Lu₂Pd₂PBiO₂ (P4mm, #99); r2SCAN+D3(BJ)-ATM; unit-cell volume (8 atoms) 141.8 Å³
AsF₆B (P1, #1); r2SCAN+rVV10; unit cell volume (8 atoms) 110.7 Å³; volume per atom 13.84 Å³
ordered Mg₀.₂₅Zn₀.₇₅O (P-4m2, #115); BLYP; conventional cell volume 101.6 Å³; number of atoms in the cell 8; volume per atom 12.70 Å³
SiNb₂N₃ (P-3m1, #164); PET-OMAD-S (machine-learned potential); unit cell volume 57.46 Å³; number of formula units Z 1; volume per atom 9.577 Å³
WPt4 (I4/m); SevenNet-l3i5 (machine-learned potential); volume of the unit cell (Z = 2) 155.2 Å³
Ga₂Mn₃Lu₃Si (P-6, #174); PET-OMat-S (machine-learned potential); conventional cell volume 164.7 Å³; number of formula units Z 1; volume per atom 18.30 Å³
antimonic oxide (Fdd2, #43); DFT-r2SCAN; cell volume (56 atoms) 808.9 Å³; volume per atom 14.44 Å³
Al₅CuCo (Cm, #8); DFT-PBEsol; cell volume 198.0 Å³; number of atoms in the cell 14